Calculated properties

compound & symmetry & theory & net magnetic moment per magnetic atom with unconstrained spin directions [μ_B] \\
\hline
PdFeKF6 & I4/mmm & r2SCAN+U & 0.00 \\